Calculated properties

formula & symmetry & theory & result \\
\hline
RbCdAs & P4/nmm, #129 & PBEsol & conventional cell volume (6 atoms) 171.9 Å³; volume per atom 28.64 Å³ \\
GeSi3 & P3m1, #156 & PBEsol & conventional cell volume 82.98 Å³; number of formula units Z 1; volume per atom 20.75 Å³ \\
Sr2ZnGa & Fm-3m, #225 & r2SCAN & conventional cell volume (Z = 4) 467.7 Å³; volume per atom 29.23 Å³ \\
NbW & Amm2, #38 & PBEsol & conventional cell volume (12 atoms) 197.5 Å³; volume per atom 16.45 Å³ \\